* PbSe [P21/m], at 1.5 GPa: r²SCAN lowest zone-centre optic mode frequency (negative when imaginary) 29.02 cm⁻¹
* MgZrPt₂Sb₂ [I4̄2d], 600 K: r²SCAN size of cubic forces relative to harmonic forces in per cent for classical thermal motion 21, percentage share of four-phonon interactions in the scattering of heat-conducting phonons 7, 100 × κC/(κP + κC) 5